Simulation summary

formula  space group  system  theory  remark  average high-frequency dielectric constant  orientationally averaged refractive index in the long-wavelength limit  experimental value
B1 PbTe  -  +2.25% uniaxial strain along [110], other dimensions held  N12  doubtful  26.70  5.167  unstrained PbTe (Fm-3m): electronic permittivity = 32.8 (low temperature), refractive index = 5.64
AgAlSnTeS3  P1  -  r2SCAN meta-GGA  -  6.541  2.558  -
RhAsTe  P213, No. 198  on the lattice of RhAsSe  r2SCAN meta-GGA  doubtful  19.48  4.414  -
Li2MgGeSe2S2  C2, No. 5  -  DFT (PBEsol)  -  5.021  2.241  -